MnAu3Al (P21/m) / r2SCAN (remark: other calculations of this phase find no net moment) / total spin moment per formula unit: 4.20 μB
YNb3O6 (P6322) / r2SCAN / net moment per formula unit: 0.00 μB
Ru8B7P (C2) / r2SCAN / net magnetic moment: 0.00 μB per formula unit
Sr2Pt2Sn (C2/c) / r2SCAN / total magnetic moment: 0.00 μB per formula unit
thiospinel iron indium sulfide / MS2 (remark: other calculations of this phase find no net moment) / total spin moment: 4.00 μB per formula unit
FeNiPt4 (Cmmm) / r2SCAN / net magnetic moment: 5.73 μB/formula unit
FeInO3 (R32) / PBEsol (remark: not the ground state) / magnetic moment: 4.99 μB/formula unit
Na4WMo3O14 (Cmc21) / r2SCAN+rVV10 / magnetic moment: 0.00 μB/formula unit
tavorite lithium vanadium fluorophosphate / r2SCAN / net magnetisation per formula unit: 2.0 μB
LiNbIrSn (F-43m) / r2SCAN / total magnetization: 1.0 μB per formula unit
CoAgIr (Imm2) / PBEsol (remark: another spin order may be lower) / net moment per formula unit: 2.10 μB
CaMnNCl (Pmmn) / r2SCAN / total spin moment: 0.00 μB/formula unit
NbPd3Te3 (C2/m) / r2SCAN+rVV10 / magnetic moment per formula unit: 0.00 μB
Ti3O4 (I4/mmm) / PBE / net magnetic moment: 0.00 μB per formula unit
Ca11LaYPd11F72 (P1) / r2SCAN / net moment per formula unit: 0.00 μB
SrCd2O3 (C2/m) / r2SCAN / net moment: 0.00 μB/formula unit
Mg3SnGe2S6 (P-3m1) / HSE06+D3 / total spin moment: 0.00 μB/formula unit
MnCu5As (P4/mmm) / PBEsol (remark: another spin order may be lower) / total magnetic moment: 4.00 μB per formula unit
SrLa2CuO5 (P4/mbm) / r2SCAN (remark: the magnetic order is undecided) / net magnetic moment: 0.00 μB per formula unit
ScCo2Sb (Fm-3m) / r2SCAN / net magnetisation per formula unit: 2.0 μB
Ti5Si4 (P41212) / PBEsol / net moment per formula unit: 0.00 μB
Y6RuO12 (R-3) / HSE06 / net magnetisation per formula unit: 2.00 μB
Ta7B2 (Pmc21) / r2SCAN / total spin moment: 0.00 μB per formula unit
Ru2VO5 (P2/c) / r2SCAN+U / total magnetic moment: 0.00 μB per formula unit